First-principles data

According to r2SCAN+U, manganoblödite (Na2Mn(SO4)2·4H2O) has a density of states effective mass for electrons of 0.33 m0, an effective density of states at the conduction band edge at 300 K of 4.7e+18 cm⁻³, a splitting between the lowest CB and the next like-spin CB of 1.22 eV, an energy distance to the bottom of the conduction band of opposite spin of 0.18 eV, a valence band DOS mass of 15 m0 and an effective density of states at the valence band edge at 300 K of 1.4e+21 cm⁻³.
According to r2SCAN meta-GGA, Ti2Cu3Al (P63/mmc) has a spectral width of the hyperbolic regime of 0.00 eV and an absorptive part ε2 of the interband dielectric function averaged from 800 to 2500 nm of 45.